Sr3Ni in P6322 | PBEsol+DMFT | Sommerfeld parameter γ: 1.920 mJ/(mol K²)
NbSnS2Se2 in P-3m1 | PBEsol+DMFT | Sommerfeld parameter γ: 7.314 mJ/(mol K²)
Mo3RhPt2 in P4/mmm | PBEsol+DMFT | Sommerfeld parameter γ: 10.746 mJ/(mol K²)
V2PdAgS4 in P-3m1 | PBEsol+DMFT | Sommerfeld parameter γ: 11.712 mJ/(mol K²)
Mn2AlO6, (10-10) film, about 8 Å thick (on the ordered crystal's own axes), with Zn for the outermost Mn | PBEsol+DMFT | Sommerfeld parameter γ: 50.652 mJ/(mol K²)
Zr6CrSb2 in P-62m, -1.5% uniaxial strain along [1-100] | PBEsol+DMFT | Sommerfeld parameter γ: 17.415 mJ/(mol K²)
Hf2ZrTa3Ti6 in Cmmm | PBEsol+DMFT | Sommerfeld parameter γ: 43.76 mJ/(mol K²)
TiHg in Pmma, on the lattice of TiAu | PBEsol+DMFT | Sommerfeld parameter γ: 8.100 mJ/(mol K²)
RhCo2Ni in P3m1 | PBEsol+DMFT | Sommerfeld parameter γ: 52.96 mJ/(mol K²)
Ru2Ni3Al5 in Cmmm | PBEsol+DMFT | Sommerfeld parameter γ: 15.08 mJ/(mol K²)
TaPd2Au in R-3m | PBEsol+DMFT | Sommerfeld parameter γ: 5.672 mJ/(mol K²)
HfTi2B6 in P6/mmm, on the lattice of HfZr2B6 | PBEsol+DMFT | Sommerfeld parameter γ: 3.087 mJ/(mol K²)
ReB2-type ruthenium diboride (RuB2), (10-10)-oriented surface, 5.0 Å film | PBEsol+DMFT | Sommerfeld parameter γ: 2.517 mJ/(mol K²)
Ti5S4 in I4/m, (110)-oriented surface, 13.2 Å film | PBEsol+DMFT | Sommerfeld parameter γ: 14.238 mJ/(mol K²)
K2ZnCoH6 in P-3m1 | PBEsol+DMFT | Sommerfeld parameter γ: 10.43 mJ/(mol K²)
Cu3Ni in P63/mmc, on the lattice of Cu3Al | PBEsol+DMFT | Sommerfeld parameter γ: 7.488 mJ/(mol K²)
NbPt2 in I4/mmm | PBEsol+DMFT | Sommerfeld parameter γ: 3.828 mJ/(mol K²)
IrNiIn4 in P4/mmm | PBEsol+DMFT | Sommerfeld parameter γ: 6.102 mJ/(mol K²)
NbW2 in Cmmm, (010)-oriented surface, 13.5 Å film | PBEsol+DMFT | Sommerfeld parameter γ: 4.971 mJ/(mol K²)
Ta4WMoPt2 in Amm2 | PBEsol+DMFT | Sommerfeld parameter γ: 14.088 mJ/(mol K²)
Ni5SnSb in P4/mmm, on the lattice of Pt5SnSb | PBEsol+DMFT | Sommerfeld parameter γ: 19.341 mJ/(mol K²)
Co5Ru4Ni in P3m1 | PBEsol+DMFT | Sommerfeld parameter γ: 85.73 mJ/(mol K²)
antiperovskite Ti3InN | PBEsol+DMFT | Sommerfeld parameter γ: 14.670 mJ/(mol K²)
Co2Cu3Al2 in R3m | PBEsol+DMFT | Sommerfeld parameter γ: 62.601 mJ/(mol K²)
VCrP in P-62m | PBEsol+DMFT | Sommerfeld parameter γ: 8.691 mJ/(mol K²)
K3MoSe4 in I-43m | PBEsol+DMFT | Sommerfeld parameter γ: 25.224 mJ/(mol K²)
Ti3Pd2PtIn3 in P-62m, +3.6% uniaxial strain along [0001] | PBEsol+DMFT | Sommerfeld parameter γ: 24.939 mJ/(mol K²)
VRhAs in Pnma, (100) surface, 6.0 Å film | PBEsol+DMFT | Sommerfeld parameter γ: 9.066 mJ/(mol K²)
V6GeAs in Pm-3 | PBEsol+DMFT | Sommerfeld parameter γ: 25.608 mJ/(mol K²)
PtNi6Au in P4/mmm, -2.25% biaxial strain in the (001) plane | PBEsol+DMFT | Sommerfeld parameter γ: 95.12 mJ/(mol K²)
InNiSb in F-43m, (110)-oriented surface, 6.6 Å film | PBEsol+DMFT | Sommerfeld parameter γ: 4.476 mJ/(mol K²)
Nb3Te2 in I4/mmm, -2% biaxial strain in the (001) plane | PBEsol+DMFT | Sommerfeld parameter γ: 5.485 mJ/(mol K²)